Simulation summary

## NbVI6 (space group P-31m, no. 162), [11-20] axis strained by +1.5%, remaining dimensions unchanged
PBEsol+DMFT results
largest lasting moment of a d shell in the paramagnet: 2.852 μB
largest instantaneous moment of a d shell: 3.049 μB

## MnVRh2 (space group P4/mmm)
PBEsol+DMFT results
remark: not the ground state
largest lasting moment of a d shell in the paramagnet: 3.414 μB
largest instantaneous moment of a d shell: 3.615 μB

## Cr5P4 (space group I4/m), Mo substituting for Cr (12-fold site), 1 in 15
PBEsol+DMFT results
largest lasting moment of a d shell in the paramagnet: 0.472 μB
largest instantaneous moment of a d shell: 1.983 μB

## Ca5CrSe6 (space group C2/m, no. 12)
PBEsol+DMFT results
largest lasting moment of a d shell in the paramagnet: 4.044 μB
largest instantaneous moment of a d shell: 4.113 μB

## CoCN2 (space group P63/mmc, no. 194)
PBEsol+DMFT results
largest lasting moment of a d shell in the paramagnet: 0.396 μB
largest instantaneous moment of a d shell: 1.369 μB

## Be6Mn8Si6O24SeS (space group P23)
PBEsol+DMFT results
remark: not the ground state
largest lasting moment of a d shell in the paramagnet: 4.864 μB
largest instantaneous moment of a d shell: 4.878 μB

## Zr4RhGa (space group I422, no. 97)
PBEsol+DMFT results
largest lasting moment of a d shell in the paramagnet: 0.049 μB
largest instantaneous moment of a d shell: 1.217 μB

## MgRh2Si (space group P4/mmm, no. 123)
PBEsol+DMFT results
largest lasting moment of a d shell in the paramagnet: 0.044 μB
largest instantaneous moment of a d shell: 1.092 μB
mass enhancement of the quasiparticles: 1.080

## beta-MoB2, Se_B center (site 1 of 2), sublattice concentration 1/16
PBEsol+DMFT results
largest lasting moment of a d shell in the paramagnet: 0.051 μB
largest instantaneous moment of a d shell: 1.723 μB

## Nb2Mn3Si (space group P63/mmc)
PBEsol+DMFT results
largest lasting moment of a d shell in the paramagnet: 1.113 μB
largest instantaneous moment of a d shell: 2.261 μB
mass enhancement of the quasiparticles: 2.289

## Sc2VPt9 (space group P4/mmm)
PBEsol+DMFT results
largest lasting moment of a d shell in the paramagnet: 0.720 μB
largest instantaneous moment of a d shell: 1.988 μB

## Pd5Ni (space group R32, no. 155)
PBEsol+DMFT results
largest lasting moment of a d shell in the paramagnet: 0.835 μB
largest instantaneous moment of a d shell: 1.051 μB

## ScMnCo4 (space group F-43m)
PBEsol+DMFT results
largest lasting moment of a d shell in the paramagnet: 3.753 μB
largest instantaneous moment of a d shell: 3.869 μB

## LaPd2Au2Ag (space group Imm2)
PBEsol+DMFT results
largest lasting moment of a d shell in the paramagnet: 0.011 μB
largest instantaneous moment of a d shell: 0.655 μB
mass enhancement of the quasiparticles: 1.009

## La3Cu2BiO8 (space group P4mm, no. 99), Li_Cu center (site 1 of 2), sublattice concentration 1/4
PBEsol+DMFT results
largest lasting moment of a d shell in the paramagnet: 0.022 μB
largest instantaneous moment of a d shell: 0.815 μB

## Ni3Ge4 (space group R-3m), on the lattice of Ir3Ge4
PBEsol+DMFT results
largest lasting moment of a d shell in the paramagnet: 0.061 μB
largest instantaneous moment of a d shell: 1.007 μB
mass enhancement of the quasiparticles: 1.233

## MoPt2Se4Te2 (space group C2/m, no. 12)
PBEsol+DMFT results
largest lasting moment of a d shell in the paramagnet: 2.293 μB
largest instantaneous moment of a d shell: 2.720 μB

## Ta3MoAsP3 (space group Amm2, no. 38)
PBEsol+DMFT results
largest lasting moment of a d shell in the paramagnet: 0.130 μB
largest instantaneous moment of a d shell: 1.743 μB

## IrRhZnSn (space group F-43m, no. 216), (110) facet, 4.4 Å thick layer
PBEsol+DMFT results
largest lasting moment of a d shell in the paramagnet: 0.108 μB
largest instantaneous moment of a d shell: 1.135 μB
mass enhancement of the quasiparticles: 1.094

## LaMnAl6 (space group P4/mmm, no. 123)
PBEsol+DMFT results
largest lasting moment of a d shell in the paramagnet: 2.262 μB
largest instantaneous moment of a d shell: 2.661 μB

## O1-NiO2 (space group P-3m1), +3.38% shear strain between [11-20] and [1-100]
PBEsol+DMFT results
largest lasting moment of a d shell in the paramagnet: 0.000 μB
largest instantaneous moment of a d shell: 1.191 μB

## TiHfN2 (space group R-3m, no. 166), at p = 8 GPa
PBEsol+DMFT results
largest lasting moment of a d shell in the paramagnet: 0.114 μB
largest instantaneous moment of a d shell: 1.448 μB
mass enhancement of the quasiparticles: 1.158

## CaMgCo4 (space group F-43m, no. 216), -0.75% axial strain in the [001] direction
PBEsol+DMFT results
largest lasting moment of a d shell in the paramagnet: 0.690 μB
largest instantaneous moment of a d shell: 1.516 μB
mass enhancement of the quasiparticles: 2.379

## V2Pt2S6TeSe (space group P1, no. 1)
PBEsol+DMFT results
largest lasting moment of a d shell in the paramagnet: 1.181 μB
largest instantaneous moment of a d shell: 1.988 μB
mass enhancement of the quasiparticles: 2.864

## Co3Ag2Al (space group C2/m, no. 12)
PBEsol+DMFT results
largest lasting moment of a d shell in the paramagnet: 1.081 μB
largest instantaneous moment of a d shell: 1.670 μB
mass enhancement of the quasiparticles: 2.820

## CaFeOS (space group P21, no. 4)
PBEsol+DMFT results
largest lasting moment of a d shell in the paramagnet: 3.788 μB
largest instantaneous moment of a d shell: 3.819 μB

## TiW2NbSi4 (space group Pmm2, no. 25)
PBEsol+DMFT results
largest lasting moment of a d shell in the paramagnet: 0.103 μB
largest instantaneous moment of a d shell: 1.712 μB
mass enhancement of the quasiparticles: 1.047

## Ni3InSnS2 (space group R-3m, no. 166), (0001) in-plane biaxial strain of +1.5%, no out-of-plane cell relaxation
PBEsol+DMFT results
largest lasting moment of a d shell in the paramagnet: 0.062 μB
largest instantaneous moment of a d shell: 0.985 μB
mass enhancement of the quasiparticles: 1.231

## WNb2Si2 (space group P4/mbm)
PBEsol+DMFT results
largest lasting moment of a d shell in the paramagnet: 0.000 μB
largest instantaneous moment of a d shell: 1.705 μB
mass enhancement of the quasiparticles: 1.053

## 1T-VTe2 (space group P-3m1)
PBEsol+DMFT results
largest lasting moment of a d shell in the paramagnet: 1.073 μB
largest instantaneous moment of a d shell: 2.152 μB
mass enhancement of the quasiparticles: 2.027

## PdNi2Ga (space group P4/mmm), +1.6% biaxial strain in the (110) plane
PBEsol+DMFT results
largest lasting moment of a d shell in the paramagnet: 0.289 μB
largest instantaneous moment of a d shell: 1.024 μB
mass enhancement of the quasiparticles: 2.062

## Co2NiAg (space group P4mm, no. 99)
PBEsol+DMFT results
largest lasting moment of a d shell in the paramagnet: 1.077 μB
largest instantaneous moment of a d shell: 1.698 μB
mass enhancement of the quasiparticles: 2.856